[r²SCAN] MgMo6O12 in #148: E_form = -2.04 eV/atom
[PET-OMAD-S (machine-learned potential)] CdIn4P4S in #160: E_form = -0.28 eV/atom